First-principles data

## Ca2HgP2 [Pmmn, No. 59]
DFT-HSE06 results
unit cell volume: 237.2 Å³
number of formula units Z: 2
volume per atom: 23.72 Å³

## Ti4MoCo [Cmmm, No. 65]
DFT-r2SCAN results
cell volume: 187.4 Å³
number of atoms in the cell: 12